We ran DFT-r2SCAN on SrCuZnF7 (P21/m) and found that its calculated smallest direct gap is 1.81 eV.
When a neutral vacant vanadium site in B2 TcV (V-rich limit) is calculated with DFT-r2SCAN, the formation energy before geometry optimization is 4.11 eV and the change in total magnetic moment is 0.0 μ_B.